GeRuTi [Ima2] by HSE06 + spin-orbit coupling => undoped conductivity over relaxation time (300 K) 62 ×10¹⁸ per Ω m s, undoped conductivity over relaxation time (600 K) 63 ×10¹⁸ per Ω m s, undoped conductivity over relaxation time (900 K) 65 ×10¹⁸ per Ω m s
Mg2MnO4 [Cmmm] by r2SCAN+U => net magnetic moment 0.00 μB/atom
antifluorite magnesium silicide by DFT-PBEsol (remark: of the electrons alone, at long wavelengths) => refractive index 3.94, birefringence 0.000; vs measured: refractive index 4 (at 550 nm, approximate value)
Na4B2O5 [C2/c], neutral O vacancy, site 4e at 0 0.43 0.25, O-rich by DFT-r2SCAN => unrelaxed formation energy 6.85 eV, change of net moment 0.0 μB
BeS$_{2}$Zn [P$\bar{4}$m2] by DFT-r2SCAN => electron Frohlich coupling 0.733, electron polaron binding 41 meV, electron polaron mass 0.52 m_e, hole Frohlich coupling 0.880, hole polaron binding 49 meV, hole polaron mass 0.76 m_e
RbHS (rubidium hydrosulfide) [Cmcm], +2% equibiaxial strain in (001) by r2SCAN+D3(BJ) => lowest optical phonon at the zone centre (negative if imaginary) 50.00 cm⁻¹, mean electronic relative permittivity 2.710, long-wavelength refractive index (mean over directions) 1.646
N$_{5}$NbTa$_{2}$V$_{2}$ [P3m1] by AM05 => density of states within about 0.2 eV of the Fermi level 0.110 states/eV per atom
Y2Pd2Zn15 [R-3m] by DFT-r2SCAN => volume 15.5 Å³/atom
silver aluminum selenide (101) [I$\bar{4}$2d]/InGaP$_{2}$(100) [P$\bar{4}$m2] [zincblende (110)] interface by r2SCAN+rVV10 with HSE06 band edges => valence offset (film less substrate) -0.15 eV, conduction offset (film less substrate) 0.38 eV
silver(110) [Fm$\bar{3}$m] grown on zinc selenide (110) [F$\bar{4}$3m] by r2SCAN+rVV10 => shortest distance across 2.60 Å, interface dipole -0.618 eV
O$_{6}$Sn$_{2}$Ti [P4$_{2}$/mnm] by DFT-r2SCAN => bulk over shear modulus 2.08, longitudinal sound speed 7.64 km/s, transverse sound speed 4.14 km/s, mean sound speed 4.62 km/s, Debye temperature 608 K, minimum lattice thermal conductivity 1.7 W/(m K)
SrLaMnN4 [P21/m] by DFT-r2SCAN => quadrupole coupling size (La) 59.4 MHz, highest NQR line (La) 11.8 MHz, field gradient Vzz (Mn) -2.33 ×10²¹ V/m², field gradient's asymmetry (Mn) 0.01, quadrupole coupling size (Mn) 18.6 MHz, highest NQR line (Mn) 5.57 MHz
Be$_{5}$Se$_{2}$Te$_{3}$ [C2] by DFT-HSE06 => calculated least direct gap 3.24 eV, calculated band gap with spin-orbit coupling 2.61 eV
Ga$_{4}$Sc$_{2}$Zr [Immm] by DFT-r2SCAN => states at the Fermi level per eV per atom of its element (Sc 3d) 0.92, states at the Fermi level per eV per atom of its element (Zr 4d) 0.76, states at the Fermi level per eV per atom of its element (Ga 4s) 0.013, states at the Fermi level per eV per atom of its element (Ga 4p) 0.20
C$_{2}$InLiN$_{4}$ [Pbcn] by r2SCAN shifted to the HSE06 gap => refractive index at 589 nm (along a) 2.46, refractive index at 589 nm (along b) 1.73, refractive index at 589 nm (along c) 1.73
Ag$_{4}$CoY$_{5}$ [P4/mmm] by PET-OMat-S (machine-learned potential) => formation energy -0.30 eV/atom
Sc3Ni2Cu3 [P-62m] by DFT-r2SCAN => nearest neighbours (Cu–Cu) 2.56 Å, nearest neighbours (Ni–Cu) 2.58 Å, nearest neighbours (Sc–Ni) 2.61 Å
Na$_{2}$SiO$_{2}$(OH)$_{2}$·4H$_{2}$O [P$\bar{1}$], Mg$_{Na}$ defect, 2i site at (0.13, 0.31, 0.16), under the growth conditions most favorable for the defect by r2SCAN+rVV10 with HSE06 band edges (remark: further charges may be stable) => formation energy with Fermi level at valence band top (charge +1) -2.10 eV
Ir$_{3}$Si$_{2}$Zr [C2/m] by DFT-r2SCAN => mean Bader basin volume (Zr) 13.6 Å³, mean Bader basin volume (Ir) 20.3 Å³, mean Bader basin volume (Si) 9.0 Å³
Pb$_{4}$S$_{3}$Se$_{5}$ [Cm] by DFT-r2SCAN => density 6.404 g/cm³, mean distance to the nearest neighbour 2.748 Å, lattice constant a 13.58 Å, lattice constant b 7.748 Å, lattice constant c 7.963 Å, β of the conventional cell 125.2 °
Ag$_{2}$B$_{2}$STe$_{3}$(201) surface [C2] by DFT-r2SCAN => surface energy 0.25 J/m2
Ag$_{2}$MgP$_{2}$S$_{6}$ [C2/c] by r2SCAN and r2SCAN+rVV10 => electronic permittivity 5.81, ionic permittivity 4.59, refractive index 2.41, birefringence 0.407, reflectance below the gap 0.171, electronic polarisability 33.6 Å³ per formula unit
thiospinel CuIr$_{2}$S$_{4}$ by DFT-r2SCAN => elastic constant (C11) 191 GPa, elastic constant (C12) 91.8 GPa, elastic constant (C44) 51.0 GPa
GaRu$_{3}$Y$_{2}$ [P6$_{3}$/mmc] by DFT-r2SCAN => mean Bader basin volume (Y) 14.8 Å³, mean Bader basin volume (Ru) 20.7 Å³, mean Bader basin volume (Ga) 16.2 Å³